{"formula": "BaTb2O4", "sg": "Pnma", "xc": "r2SCAN meta-GGA", "remark": "4f levels left out", "hull distance [meV atom⁻¹]": 0.0, "mass density [g/cm^3]": 7.81}